## LaGaF (R-3m)
r²SCAN results
Vzz(La): -2.55 ×10²¹ V/m²
electric field gradient asymmetry η at the lanthanum nucleus: 0.00
abs(CQ) for La: 12.7 MHz
highest La NQR frequency: 2.72 MHz
Vzz(Ga): -2.10 ×10²¹ V/m²
electric field gradient asymmetry η at the gallium nucleus: 0.00